Simulation summary

| crystal | space group | case | theory | mean isomer shift against CaSnO3 or SnO2 [mm/s] |
|---|---|---|---|---|
| orthorhombic Sn6CuSc2 | Cmmm | 119Sn Mössbauer spectroscopy | r2SCAN meta-GGA | 2.17 |
| monoclinic Sn3Pb5Br16 | Cm | 119Sn Mössbauer spectroscopy | r²SCAN+rVV10 | 4.25 |